Calculated properties

Formula & Space group & Case & Functional & Result & experimental value \\
\hline
BaIr2GaP & I4mm & - & HSE06 & calculated band gap with SOC 0.00 eV & - \\
Ti3Bi & P2_1/m & - & r²SCAN & calculated band gap with SOC 0.00 eV & Ti3Bi (phase not stated): band gap = 0 eV (a metal, no gap) \\
La5InSn2 & I4/mcm & - & r²SCAN & calculated band gap with SOC 0.00 eV & - \\
SrPt5Al2 & Immm & - & r²SCAN & calculated band gap with SOC 0.00 eV & - \\
ScHfNiRu & F-43m & - & r²SCAN & calculated band gap with SOC 0.00 eV & - \\
Rb4Mg3SnCl12 & Im-3m & - & HSE06 & calculated band gap with SOC 4.44 eV & - \\
K4Y3ScSe8 & R-3m & - & HSE06 & calculated band gap with SOC 2.43 eV & - \\
NbPt5Zn4 & P4/mmm & - & r²SCAN & calculated band gap with SOC 0.00 eV & - \\
Sc2Te0.75S2.25 & Fddd & substitutionally disordered alloy & HSE06 & calculated band gap with SOC 1.04 eV; calculated minimum direct band gap 1.23 eV; calculated Eg bowing factor 2.08 eV; bowing parameter b (with SOC) 2.40 eV & - \\
InTa0.35Nb0.65O4 & P2/c & substitutionally disordered alloy & HSE06 & calculated band gap with SOC 4.91 eV; calculated minimum direct band gap 5.07 eV; calculated Eg bowing factor 0.36 eV & - \\
Th3Pt4Al4 & Immm & - & r²SCAN & calculated band gap with SOC 0.00 eV & - \\
CoIr & C2/m & - & r²SCAN & calculated band gap with SOC 0.00 eV & - \\